Computed values

formula & space group & system & method & remark & result & measured \\
\hline
tetragonal MgCu$_{2}$SiS$_{4}$ & I$\bar{4}$2m & - & DFT (PBEsol) & without LO-TO splitting & highest Γ-point phonon frequency 499 cm^-1 & - \\
cubic Li$_{9}$NS$_{3}$ & Pm$\bar{3}$m & - & DFT (r2SCAN) & - & electric field gradient V$_{zz}$ at N 0.00 ×10²¹ V/m²; electric field gradient V$_{zz}$ at S 1.79 ×10²¹ V/m²; S quadrupolar asymmetry parameter η$_{Q}$ 0.00; unsigned quadrupole coupling constant (QCC) of S 3.01 MHz; highest S NQR frequency 1.51 MHz & - \\
triclinic HgFeHF$_{6}$ & P1 & - & r2SCAN+U & - & magnetization M 0.00 Bohr magnetons per atom & - \\
rhombohedral Cs$_{4}$NaPa$_{3}$Se$_{8}$ & R$\bar{3}$m & - & r2SCAN+rVV10 & - & electron band mass 1.10 mₑ & - \\
TiCu5Zn4 & P4/mmm & - & DFT (r2SCAN) & - & density of states at the Fermi energy 0.36 per eV per atom & - \\
Y2MgGa3 & Fmmm & - & DFT (r2SCAN) & - & resistivity–mean free path product along the worst axis 26.5 ×10⁻¹⁶ Ω m² & - \\
tetragonal NaInP$_{2}$ & P$\bar{4}$2$_{1}$m & - & r2SCAN+rVV10 & - & ρ 3.19 g/cc; energy relative to the most stable decomposition products 48 meV/atom; cohesive energy per atom 3.10 eV/atom & - \\
karrooite (magnesium dititanate) & Cmcm & biaxially strained by -0.8% in the (010) plane & hybrid DFT (HSE06) & - & calculated E$_{g}$ 4.44 eV & unstrained MgTi2O5 (pseudobrookite, Cmcm): band gap 3.4 eV \\
CaTbCuSe2S & Cmcm & - & r2SCAN shifted to the HSE06 gap & - & long-wavelength limit of the optical refractive index n$_{∞}$ 2.61; electronic part of the relative permittivity (ε$_{el}$) 6.82; refractive index at 589 nm 2.83; birefringence Δn at long wavelengths 0.050; optical anisotropy Δn (589 nm) 0.052; energy at which direct absorption first reaches 1 per micrometre 2.52 eV & - \\
CsFe(SO4)2 & P-3 & - & r2SCAN+U & - & modulus of rigidity (G) 22.9 GPa; tensile modulus 54.4 GPa; Poisson's ratio 0.19; ρ 3.43 g/cc; hydrostatic bulk modulus 28.0 GPa; A$_{U}$ 0.85 & - \\
Cu6OF11 & P1 & - & DFT (r2SCAN) & - & electron band mass 3.20 mₑ & - \\
orthorhombic Er$_{2}$TiS$_{5}$ & Pnma & - & r2SCAN+rVV10 & - & ΔH$_{f}$ -2.06 eV/atom & - \\
cubic HfNbCr$_{4}$ & F$\bar{4}$3m & ε$_{biax}$ = +3% in the (110) plane, all other strains zero & DFT (r2SCAN) & - & density of states N(E) averaged over approximately E$_{F}$ ± 0.2 eV 0.591 states/eV per atom; strain energy per atom 37.26 meV/atom; mean in-plane stress (negative in compression) 13.06 GPa & - \\
Mn2Pd9Au & P4/mmm & - & DFT (r2SCAN) & - & mean atoms-in-molecules (AIM) charge on Mn 0.98 e; mean atoms-in-molecules (AIM) charge on Pd -0.20 e; mean atoms-in-molecules (AIM) charge on Au -0.17 e & - \\
rhombohedral CaLa$_{2}$SiO$_{6}$ & R$\bar{3}$ & - & MACE-MPA-0 (machine-learned potential) & - & V/N 12.6 Å³ per atom & - \\
AgCuI2 & I-42d & - & HSE06+D3 & - & magnetization M 0.00 Bohr magnetons per atom & - \\